We ran r2SCAN on the Y-Pt-Al compound Y6Pt13Al4 (Im-3m) and found that its colour CIELAB (L*) is 74, its colour CIELAB (a*) is 0.00, its colour CIELAB (b*) is 6 and its colour CIELAB (C*) is 6.